DFT results

We ran HSE06 on Ge on Al's site next to Si on Al's site in wurtzite AlN in P63mc and found that its binding energy Eb (p-type limit, EF = Ev, positive = bound) is -0.58 eV, its binding energy Eb (EF = Ev + Eg/2, positive = bound) is -0.58 eV, its binding energy Eb (n-type limit, EF = Ec, positive = bound) is 1.13 eV and its binding energy Eb (neutral defects, positive = bound) is 2.10 eV. We ran r2SCAN on Sn4Zn4La3 in C2/m, #12 and found that its bare Drude plasma energy is 2.53 eV, its lowest of the three principal unscreened plasma energies is 2.35 eV, its lowest volume plasmon energy Ep is 13.00 eV, its solar absorptance of an opaque sample is 47 %, its luminous transmittance of a 10 nm thick film is 21 % and its spectral width of the hyperbolic regime is 0.00 eV. We ran r2SCAN on CuLaGe3 in Cmmm, #65 and found that its electric field gradient Vzz at La is 2.32 ×10²¹ V/m², its (Vxx − Vyy)/Vzz at the La site is 0.13, its La quadrupolar coupling constant CQ (absolute value) is 11.6 MHz, its highest NQR transition frequency for La is 2.48 MHz, its electric field gradient Vzz at Cu is -1.10 ×10²¹ V/m² and its (Vxx − Vyy)/Vzz at the Cu site is 0.01. When Mg on La's site in LaB3O6 in C2/c (in the growth that favours it most) is calculated with r²SCAN with HSE06 band edges (remark: further charges may be stable), the E_f(q = +1, EF = E_VBM) is 3.98 eV, the E_f(q = 0, EF = E_VBM) is 3.05 eV and the E_f(q = -1, EF = E_VBM) is 4.74 eV. When CuPd4Fe3 in P4/mmm, #123 is calculated with r2SCAN, the formation enthalpy is -0.13 eV/atom. When Si3C4 in Pbam is calculated with r²SCAN+rVV10, for the best-conducting or the mean polarisation, the first plasmon energy Ep (best-conducting or mean polarisation) is 1.35 eV. When SrSe2F10 in C2/c, #15 is calculated with r²SCAN+rVV10, the B/G ratio is 2.14, the longitudinal sound velocity vL is 3.47 km/s, the S-wave velocity VS is 1.86 km/s, the mean sound velocity vm is 2.08 km/s, the Debye temperature is 264 K and the amorphous limit of the lattice thermal conductivity is 0.72 W/mK. We ran r²SCAN+rVV10 on tetragonal zirconium silicon selenide (001) deposited on hexagonal potassium antimonide (0001) (remark: this method failed a lab check: work of separation) and found that its separation work is 0.53 J/m². We ran r²SCAN+rVV10 on PuTh2Tl3Te6 in C2/m, #12 and found that its DOS at the Fermi level (SOC included) is 0.59 per eV per atom. We ran r2SCAN on Cr9W4 in R-3m, #166 and found that its Néel temperature is 486 K, its MFA critical temperature Tc is 1250 K, its Curie–Weiss θ is -1090 K, its spin-wave bandwidth is 235 meV, its maximum spin wave speed c_max is 97 km/s and its min. magnon speed is 73 km/s. We ran r²SCAN+rVV10 on IrTe6Cl3 in R-3c, #167 and found that its E above hull is 0.0 meV atom⁻¹, its cohesive energy is 3.11 eV/atom, its density ρ is 6.06 g/cm³ and its formation energy E_f calculated with spin–orbit coupling (SOC) is -0.442 eV/atom. We ran r²SCAN+U on CoNa2GeO4 in Pc, #7 and found that its band gap pressure coefficient is 22.3 meV/GPa, its theoretical change in band gap per unit volumetric strain is -1.66 eV, its theoretical derivative of the smallest direct gap with respect to ln V is -2.11 eV, its log-log slope of magnetic moment versus volume is 0.01 and its bulk modulus −V(∂P/∂V) is 74.3 GPa. When BaCuN in P42/mmc is calculated with r2SCAN, the 400–700 nm absorption cross section per volume of a sphere in water in the small-particle limit is 12 μm²/μm³ and the 700–1350 nm absorption cross section per volume of a sphere in water in the small-particle limit is 3.7 μm²/μm³. We ran r2SCAN on AuAgMg2 in P4/mmm, #123 and found that its R at λ = 450 nm is 86 %, its R at λ = 550 nm is 84 %, its R at λ = 633 nm is 78 % and its R at λ = 650 nm is 76 %. When La3Y2LuSb3Bi3 in Cm is calculated with r2SCAN, the average nearest-neighbor distance around Y (CN = 6) is 3.157 angstrom and the average nearest-neighbor distance around Lu (CN = 6) is 3.125 angstrom. When MgCd2S3 in P3m1 is calculated with WC, the CBM effective mass is 0.16 m₀. When TaO2F in P4/mbm, #127 is calculated with r2SCAN, the density ρ is 6.42 g/cm³, the energy above the lowest-energy combination of other phases is 52 meV atom⁻¹ and the cohesive energy is 6.86 eV/atom. When LiH2SI in Pmma is calculated with r²SCAN+rVV10, the mdh* is 4.0 m₀, the effective valence band density of states (300 K) is 2e+20 per cm³ and the energy offset between the first and second valence bands is 0.00 eV. We ran PBEsol on a (201)-oriented RhCo5 surface in Cm, #8 and found that its surface energy γ is 2.66 J/m². When Hf2Pt2S3Se5 in P3m1 (+2% uniaxial strain along [1-100]) is calculated with r²SCANh, the theoretical direct gap Eg,dir is 1.713 eV. When Zn2Ni3Tm6 in I4/mmm, #139 is calculated with r2SCAN, the density ρ is 9.83 g/cm³, the energy above the lowest-energy combination of other phases is 25 meV atom⁻¹ and the DOS at EF is 0.58 per eV per atom. We ran r2SCAN on Al3GaAs4 in P-43m, #215 and found that its rms vibrational amplitude of gallium along a single axis at T = 298 K is 0.092 angstrom, its rms vibrational amplitude of aluminum along a single axis at T = 298 K is 0.090 angstrom and its rms vibrational amplitude of arsenic along a single axis at T = 298 K is 0.084 angstrom. When C12H14Fe2N4O4S2 in P-1 is calculated with r²SCAN+rVV10, the E above hull is 306 meV atom⁻¹, the cohesive energy is 4.72 eV/atom and the density ρ is 1.87 g/cm³. When PdIn4Ga in I41/amd is calculated with r2SCAN, the imaginary part of the interband dielectric function at 0.5 eV is 89, the imaginary part of the interband dielectric function at 0.75 eV is 53, the imaginary part of the interband dielectric function at 1 eV is 32, the imaginary part of the interband dielectric function at 1.25 eV is 27, the imaginary part of the interband dielectric function at 1.5 eV is 32 and the imaginary part of the interband dielectric function at 2 eV is 30. When Ru2LaPN in Cmcm, #63 is calculated with r2SCAN, the superconducting gap parameter Δ is 1.3 meV, the superconducting gap spread is 33 %, the London length λL is 72 nm, the ξ is 32 nm, the phonon-enhanced Sommerfeld coefficient is 13 mJ/(K² mol of formula units) and the electronic density of states N(EF) for both spin directions is 0.61 per eV per atom. We ran r2SCAN on MgCo2Al3 in P4/mmm and found that its shear modulus G is 61.6 GPa, its elastic modulus is 155 GPa, its Poisson ratio is 0.26, its density ρ is 4.49 g/cm³, its bulk modulus −V(∂P/∂V) is 103 GPa and its A^U is 1.6. When Sr2Ca(BO3)2 in C2/m is calculated with r2SCAN, the first moment of the normalized strontium partial phonon density of states is 129 cm-1, the first moment of the normalized calcium partial phonon density of states is 258 cm-1, the first moment of the normalized boron partial phonon density of states is 894 cm-1 and the first moment of the normalized oxygen partial phonon density of states is 455 cm-1. We ran r²SCAN+rVV10 on CuY4TeSe2 in P2/m, #10 and found that its imaginary part of the interband dielectric function at 0.5 eV is 35, its imaginary part of the interband dielectric function at 0.75 eV is 32, its imaginary part of the interband dielectric function at 1 eV is 24, its imaginary part of the interband dielectric function at 1.25 eV is 15, its imaginary part of the interband dielectric function at 1.5 eV is 11 and its imaginary part of the interband dielectric function at 2 eV is 7.0. We ran r²SCAN+rVV10 on alpha-AlCaF5 and found that its highest AO figure of merit for longitudinal acoustic waves is 0.29 10⁻¹⁵ s³/kg, its largest Brillouin scattering figure of merit n⁷p²/ρv is 20.8 10⁻⁹ m² s/kg, its pressure coefficient of the mean refractive index is 2.10 10⁻³ per GPa and its stress-optical constant C_max is 6.11 per TPa. When SrCa2Ir in Cmcm is calculated with r2SCAN, the CIELAB lightness L* is 76, the a* is 1, the CIELAB b* (+ yellow, − blue) is 4 and the C* (CIELAB color) is 4. When a complex of a Hf-on-Al substitution and a Si-on-Al substitution (Hf_Al–Si_Al) in theta-Al2O3 is calculated with PBE0, the transition level ε(+2/0) measured from the VBM is 5.26 eV, the transition level ε(0/−1) measured from the VBM is 6.47 eV and the transition level ε(−1/−2) measured from the VBM is 6.68 eV. We ran r2SCAN on Ga4Fe in Im-3m, #229 and found that its density ρ is 6.53 g/cm³, its energy above the lowest-energy combination of other phases is 5 meV atom⁻¹, its cohesive energy is 3.28 eV/atom and its DOS at EF is 0.29 per eV per atom.